* As4 Hf1 Ni1 Pd3 Zr2 [Pm, No. 6]: DFT (r2SCAN) convex hull distance ΔE_hull 18 meV per atom, E_coh 5.08 eV atom⁻¹, DOS at the Fermi level 0.10 per eV per atom, band-structure Sommerfeld coefficient γ_band 2.6 mJ/(mol K²), D_calc 8.86 g/cc, E_form (SOC) -0.878 eV atom⁻¹
* Cu8 S8 Sn1 [P-4m2, No. 115]: DFT (r2SCAN) convex hull distance ΔE_hull 4 meV per atom, E_coh 3.76 eV atom⁻¹, DOS at the Fermi level 0.66 per eV per atom, band-structure Sommerfeld coefficient γ_band 26.4 mJ/(mol K²), D_calc 4.88 g/cc, E_form (SOC) -0.348 eV atom⁻¹
* Co3 Sc1 Si2 [C2/m, No. 12]: DFT (r2SCAN) convex hull distance ΔE_hull 52 meV per atom, E_coh 5.14 eV atom⁻¹, DOS at the Fermi level 0.42 per eV per atom, band-structure Sommerfeld coefficient γ_band 6.00 mJ/(mol K²), D_calc 6.00 g/cc
* Cl1 Eu2 O2 [P-3m1, No. 164]: DFT (r2SCAN) convex hull distance ΔE_hull 0.0 meV per atom, E_coh 5.45 eV atom⁻¹, DOS at the Fermi level 1.71 per eV per atom, band-structure Sommerfeld coefficient γ_band 20.15 mJ/(mol K²), D_calc 6.47 g/cc
* Co2 Mg3 Nd4 [P2/m, No. 10]: DFT (r2SCAN) convex hull distance ΔE_hull 35 meV per atom, DOS at the Fermi level 0.82 per eV per atom, band-structure Sommerfeld coefficient γ_band 17.28 mJ/(mol K²), D_calc 5.45 g/cc, total magnetic moment without the 4f contribution 0.00 μB per formula unit
* Al2 La1 Pt2 [I4/mmm, No. 139]: DFT (r2SCAN) convex hull distance ΔE_hull 0.0 meV per atom, E_coh 5.70 eV atom⁻¹, DOS at the Fermi level 0.62 per eV per atom, band-structure Sommerfeld coefficient γ_band 7.35 mJ/(mol K²), D_calc 9.83 g/cc, E_form (SOC) -1.192 eV atom⁻¹
* Ba1 O6 Os1 Sc1 [P312, No. 149]: DFT (r2SCAN) convex hull distance ΔE_hull 53 meV per atom, E_coh 5.80 eV atom⁻¹, DOS at the Fermi level 0.34 per eV per atom, band-structure Sommerfeld coefficient γ_band 7.11 mJ/(mol K²), D_calc 5.58 g/cc, E_form (SOC) -2.338 eV atom⁻¹
* Ni1 Sr4 Zn3 [Pmm2, No. 25]: DFT (r2SCAN) convex hull distance ΔE_hull 32 meV per atom, E_coh 2.17 eV atom⁻¹, DOS at the Fermi level 0.66 per eV per atom, band-structure Sommerfeld coefficient γ_band 12.40 mJ/(mol K²), D_calc 4.20 g/cc
* Sc5GaTe4 [I4/m]: DFT (r2SCAN) convex hull distance ΔE_hull 38 meV per atom, E_coh 4.40 eV atom⁻¹, DOS at the Fermi level 0.45 per eV per atom, band-structure Sommerfeld coefficient γ_band 10.6 mJ/(mol K²), D_calc 5.39 g/cc, E_form (SOC) -1.187 eV atom⁻¹
* Sr4HgTl3 [I4/mmm]: DFT (r2SCAN) convex hull distance ΔE_hull 0.0 meV per atom, E_coh 2.27 eV atom⁻¹, DOS at the Fermi level 0.58 per eV per atom, band-structure Sommerfeld coefficient γ_band 10.96 mJ/(mol K²), D_calc 7.30 g/cc, E_form (SOC) -0.590 eV atom⁻¹
* As4 S1 Y5 [I4/m, No. 87]: DFT (r2SCAN) convex hull distance ΔE_hull 0.0 meV per atom, E_coh 5.45 eV atom⁻¹, DOS at the Fermi level 0.19 per eV per atom, band-structure Sommerfeld coefficient γ_band 4.4 mJ/(mol K²), D_calc 5.37 g/cc
* Fe2 Pt8 Zn1 [C2/m, No. 12]: DFT (r2SCAN) convex hull distance ΔE_hull 55 meV per atom, E_coh 5.40 eV atom⁻¹, DOS at the Fermi level 0.64 per eV per atom, band-structure Sommerfeld coefficient γ_band 16.6 mJ/(mol K²), D_calc 17.83 g/cc, E_form (SOC) -0.270 eV atom⁻¹
* MgZr4InN2 [P-6m2]: DFT (r2SCAN) convex hull distance ΔE_hull 49 meV per atom, E_coh 5.66 eV atom⁻¹, DOS at the Fermi level 0.52 per eV per atom, band-structure Sommerfeld coefficient γ_band 9.84 mJ/(mol K²), D_calc 6.20 g/cc
* Fe1 Pd2 [P-3m1, No. 164]: DFT (r2SCAN) convex hull distance ΔE_hull 51 meV per atom, E_coh 4.40 eV atom⁻¹, DOS at the Fermi level 0.64 per eV per atom, band-structure Sommerfeld coefficient γ_band 4.56 mJ/(mol K²), D_calc 10.47 g/cc
* WIr5Al4 [P4/mmm]: DFT (r2SCAN) convex hull distance ΔE_hull 24 meV per atom, E_coh 6.66 eV atom⁻¹, DOS at the Fermi level 0.21 per eV per atom, band-structure Sommerfeld coefficient γ_band 5.1 mJ/(mol K²), D_calc 15.22 g/cc, E_form (SOC) -0.840 eV atom⁻¹
* Al9 La1 Ni2 [I41/amd, No. 141]: DFT (r2SCAN) convex hull distance ΔE_hull 29 meV per atom, E_coh 4.21 eV atom⁻¹, DOS at the Fermi level 0.41 per eV per atom, band-structure Sommerfeld coefficient γ_band 11.8 mJ/(mol K²), D_calc 4.28 g/cc
* Mn3Ir [Pmmn]: DFT (r2SCAN) convex hull distance ΔE_hull 21 meV per atom, E_coh 4.55 eV atom⁻¹, DOS at the Fermi level 0.55 per eV per atom, band-structure Sommerfeld coefficient γ_band 5.16 mJ/(mol K²), D_calc 10.45 g/cc, E_form (SOC) -0.339 eV atom⁻¹; vs experimental value: Mn3Ir (L12 (AuCu3 type), Pm-3m): density = 11070 kg/m³
* Na2 Pa1 Se4 Y1 [P2/m, No. 10]: r2SCAN+rVV10 convex hull distance ΔE_hull 34 meV per atom, E_coh 4.76 eV atom⁻¹, DOS at the Fermi level 0.25 per eV per atom, band-structure Sommerfeld coefficient γ_band 4.64 mJ/(mol K²), D_calc 5.56 g/cc, E_form (SOC) -1.722 eV atom⁻¹
* FrCrN2 [Fd-3m]: DFT (r2SCAN) convex hull distance ΔE_hull 3 meV per atom, DOS at the Fermi level 0.24 per eV per atom, band-structure Sommerfeld coefficient γ_band 2.24 mJ/(mol K²), D_calc 7.13 g/cc, E_form (SOC) -0.489 eV atom⁻¹
* Au1 N1 Ti2 V1 [P4/mmm, No. 123]: DFT (r2SCAN) convex hull distance ΔE_hull 0.0 meV per atom, E_coh 5.50 eV atom⁻¹, DOS at the Fermi level 0.49 per eV per atom, band-structure Sommerfeld coefficient γ_band 5.80 mJ/(mol K²), D_calc 8.76 g/cc, E_form (SOC) -1.075 eV atom⁻¹
* Mo1 Nb3 Te8 [Pm, No. 6]: r2SCAN+rVV10 convex hull distance ΔE_hull 10 meV per atom, E_coh 4.34 eV atom⁻¹, DOS at the Fermi level 0.23 per eV per atom, band-structure Sommerfeld coefficient γ_band 6.5 mJ/(mol K²), D_calc 7.19 g/cc, E_form (SOC) -0.472 eV atom⁻¹
* YPt5 [P6/mmm]: DFT (r2SCAN) convex hull distance ΔE_hull 0.0 meV per atom, E_coh 6.16 eV atom⁻¹, DOS at the Fermi level 0.66 per eV per atom, band-structure Sommerfeld coefficient γ_band 9.30 mJ/(mol K²), D_calc 16.33 g/cc, E_form (SOC) -0.717 eV atom⁻¹
* Au1 Ga2 La1 Pt1 [P4/nmm, No. 129]: DFT (r2SCAN) convex hull distance ΔE_hull 39 meV per atom, E_coh 4.64 eV atom⁻¹, DOS at the Fermi level 0.49 per eV per atom, band-structure Sommerfeld coefficient γ_band 5.80 mJ/(mol K²), D_calc 11.03 g/cc, E_form (SOC) -0.904 eV atom⁻¹
* UTl3 [Pm-3m]: DFT (r2SCAN) convex hull distance ΔE_hull 0.0 meV per atom, E_coh 2.97 eV atom⁻¹, DOS at the Fermi level 0.61 per eV per atom, band-structure Sommerfeld coefficient γ_band 5.80 mJ/(mol K²), D_calc 13.12 g/cc, E_form (SOC) -0.072 eV atom⁻¹; vs experimental value: formation enthalpy = -60.2 kJ/mol (AuCu3 type, 298 K, dynamic differential calorimetry)
* Se2 Ta3 Te4 [P3m1, No. 156]: r2SCAN+rVV10 convex hull distance ΔE_hull 50 meV per atom, E_coh 5.04 eV atom⁻¹, DOS at the Fermi level 0.41 per eV per atom, band-structure Sommerfeld coefficient γ_band 8.73 mJ/(mol K²), D_calc 8.42 g/cc, E_form (SOC) -0.544 eV atom⁻¹
* As4 Co4 Ti1 Zr2 [Pm, No. 6]: DFT (r2SCAN) convex hull distance ΔE_hull 99 meV per atom, E_coh 4.88 eV atom⁻¹, DOS at the Fermi level 0.48 per eV per atom, band-structure Sommerfeld coefficient γ_band 12.4 mJ/(mol K²), D_calc 7.51 g/cc
* Ir1 Mo1 Ti2 [P4/mmm, No. 123]: DFT (r2SCAN) convex hull distance ΔE_hull 15 meV per atom, E_coh 6.20 eV atom⁻¹, DOS at the Fermi level 0.63 per eV per atom, band-structure Sommerfeld coefficient γ_band 5.96 mJ/(mol K²), D_calc 10.57 g/cc, E_form (SOC) -0.666 eV atom⁻¹
* Zr2Si [I4/mcm]: DFT (r2SCAN) convex hull distance ΔE_hull 0.0 meV per atom, E_coh 6.18 eV atom⁻¹, DOS at the Fermi level 0.44 per eV per atom, band-structure Sommerfeld coefficient γ_band 3.12 mJ/(mol K²), D_calc 6.01 g/cc; vs experimental value: density = 6 g/cm³ (C16)
* Cu5 Ga2 S7 [C2, No. 5]: DFT (r2SCAN) convex hull distance ΔE_hull 0.0 meV per atom, E_coh 3.82 eV atom⁻¹, DOS at the Fermi level 0.59 per eV per atom, band-structure Sommerfeld coefficient γ_band 19.5 mJ/(mol K²), D_calc 4.48 g/cc
* Au1 Zn2 Zr1 [Cmcm, No. 63]: DFT (r2SCAN) convex hull distance ΔE_hull 0.0 meV per atom, E_coh 3.44 eV atom⁻¹, DOS at the Fermi level 0.48 per eV per atom, band-structure Sommerfeld coefficient γ_band 4.56 mJ/(mol K²), D_calc 10.26 g/cc, E_form (SOC) -0.451 eV atom⁻¹
* Ca2 Ni1 Rh1 [R3m, No. 160]: r2SCAN+rVV10 convex hull distance ΔE_hull 85 meV per atom, E_coh 3.99 eV atom⁻¹, DOS at the Fermi level 0.95 per eV per atom, band-structure Sommerfeld coefficient γ_band 8.96 mJ/(mol K²), D_calc 3.80 g/cc
* Ag3 Br12 Pa1 Rb2 [R-3m, No. 166]: r2SCAN+rVV10 convex hull distance ΔE_hull 94 meV per atom, E_coh 3.06 eV atom⁻¹, DOS at the Fermi level 0.06 per eV per atom, band-structure Sommerfeld coefficient γ_band 2.5 mJ/(mol K²), D_calc 3.86 g/cc, E_form (SOC) -1.068 eV atom⁻¹